RbKBrI (space group No. 123) by revPBE+D3 -> unit cell volume (4 atoms) 190.6 Å³
Li3NbS3Se (space group No. 160) by PBEsol -> volume of the conventional unit cell (hexagonal axes, 24 atoms) 665.7 Å³